compound, space group, functional, spin splitting of the valence band [meV], VB spin-splitting coefficient α [eV Å], spin splitting of the conduction band [meV], spin-splitting coefficient αCB [eV Å]
scandium sesquisulfide (Sc2S3), R-3m, r2SCAN + SOC, 0.00, 0.00, 0.00, 0.00
C5H3BrOS, P21/c, r2SCAN + SOC, 0.00, 0.00, 0.00, 0.00
MgPdF6, R-3, r2SCAN + SOC, 0.00, 0.00, 0.00, 0.00
Na4Cr3UO14, P-1, r2SCAN + SOC, 0.00, 0.00, 0.00, 0.00
Rb2Ge2S5, C2/c, r2SCAN + SOC, 0.00, 0.00, 0.00, 0.00
NaIn(AsO4)F, C2/c, r2SCAN + SOC, 0.00, 0.00, 0.00, 0.00
C12H14O2S, P-1, r2SCAN + SOC, 0.00, 0.00, 0.00, 0.00
BaTeSe, Cc, r2SCAN + SOC, 9, 0.12, 12, 0.36